formula  symmetry  theory  result
PdCu$_{2}$Zn$_{8}$  Imm2, orthorhombic  r²SCAN  cell volume (Z = 2) 304.0 Å³
Rb$_{2}$KYF$_{6}$  R$\bar{3}$, rhombohedral  r²SCAN  unit-cell volume (hexagonal axes) 595.2 Å³; number of formula units Z 3
Cd4Zn2Te5S  P1  r²SCAN  unit cell volume 372.1 Å³; number of formula units Z 1
scheelite-type AgTcO4  I41/a  r²SCAN  unit-cell volume (24 atoms) 324.7 Å³; volume per atom 13.53 Å³
CaZnGa$_{2}$Ge  I$\bar{4}$m2, tetragonal  r²SCAN+rVV10  conventional cell volume 194.3 Å³; number of atoms in the cell 10
CdHg$_{5}$Te$_{6}$  P31m, trigonal  LAK  conventional cell volume (Z = 1) 455.4 Å³
L10 FePd  P4/mmm, tetragonal  OFR2  volume of the conventional unit cell (2 atoms) 26.70 Å³
Ac$_{2}$NF  R$\bar{3}$m, rhombohedral  r²SCAN  volume of the unit cell (hexagonal axes, Z = 3) 251.4 Å³; volume per atom 20.95 Å³